DFT-r2SCAN gives Ca<sub>3</sub>Ag<sub>2</sub>Sn (space group Cmcm) a unit cell volume of 668.6 Å³, a number of formula units Z of 4 and a volume per atom of 27.86 Å³. DFT-r2SCAN predicts that B2 TmZn has a volume of the unit cell (Z = 1) of 42.52 Å³. r²SCAN+D3(BJ) gives Nb<sub>3</sub>MoO<sub>6</sub> (space group R3) a unit cell volume (hexagonal axes, Z = 3) of 335.8 Å³. DFT-r2SCAN gives RhPdZnSn (space group I-4m2) a volume of the unit cell of 123.3 Å³ and a number of atoms in the cell of 8. DFT-r2SCAN gives C49 TiSi2 (space group Cmcm) a unit cell volume (Z = 4) of 169.9 Å³. r²SCAN+U gives Li<sub>2</sub>NiMn<sub>3</sub>O<sub>8</sub> (space group R-3m) a cell volume (hexagonal axes, 42 atoms) of 410.8 Å³. PBE+U predicts that Cs<sub>2</sub>CrV<sub>4</sub>O<sub>13</sub> (space group Cm) has a unit cell volume (40 atoms) of 791.2 Å³ and a volume per atom of 19.78 Å³. PET-OMAD-S (machine-learned potential) predicts that Mg<sub>2</sub>Si<sub>2</sub>PAs<sub>3</sub> (space group P1) has a unit-cell volume of 181.1 Å³ and a number of atoms in the cell of 8. DFT-r2SCAN predicts that zinc-blende cadmium(II) sulfide (space group F-43m) has a cell volume V of 203.4 Å³, a number of atoms in the cell of 8 and a volume per atom of 25.43 Å³. DFT-PBEsol predicts that Mn<sub>4</sub>Co<sub>6</sub>SiGe (space group Amm2) has a unit cell volume (24 atoms) of 266.4 Å³ and a volume per atom of 11.10 Å³. PET-MAD-S 1.6 (machine-learned potential) gives indium(III) phosphide (InP) (space group P6<sub>3</sub>/mmc) a conventional cell volume (4 atoms) of 84.49 Å³. DFT-PBEsol predicts that KPd<sub>2</sub>H (space group Fd-3m) has a volume of the conventional unit cell (32 atoms) of 535.0 Å³ and a volume per atom of 16.72 Å³. PET-MAD-S 1.6 (machine-learned potential) predicts that SrCuSeF (space group P4/nmm) has a conventional cell volume of 145.5 Å³ and a number of formula units Z of 2. DFT-r2SCAN predicts that niobium monosulfide (NbS) (space group I4<sub>1</sub>md) has a unit cell volume of 125.0 Å³ and a number of formula units Z of 4. SevenNet-l3i5 (machine-learned potential) predicts that PtCu3 (space group Pm-3m) has a unit-cell volume of 51.64 Å³ and a number of atoms in the cell of 4. optB88-vdW gives Na<sub>4</sub>ClF<sub>3</sub> (space group Pm-3m) a volume of the conventional unit cell (Z = 1) of 125.4 Å³ and a volume per atom of 15.68 Å³.